DFT results

Meep, on r²SCAN gives Ba<sub>2</sub>O<sub>4</sub>Y (I4/mmm) a polarization contrast ratio of the wire grid at a wavelength of 248 nm of 0.6 dB and a TM transmittance of the wire grid at 248 nm of 98 %.